Simulation summary

compound & space group & functional & interband ε2 at 3 eV & interband ε2 at 5 eV \\
\hline
Y2IrSe (yttrium iridium selenide) & R-3m, #166 & r2SCAN & 8.6 & 7.9 \\
Sc-Ag-In-Ga compound Sc4Ag2InGa & R-3m, #166 & r2SCAN & 9.8 & 7.5 \\